Computed values

With PET-OMat-S (machine-learned potential), we obtain for MgLa2SiO6 [R-3] (remark: without LO-TO splitting) a highest optical phonon frequency at Γ of 730 cm-1.
Calculations on the Sr-Pt-Bi compound SrPt4Bi [F-43m, #216] with DFT (r2SCAN) yield a color coordinate L* of 76, a CIELAB a* of 4, a b* value of -3 and a metric chroma C*ab of 5.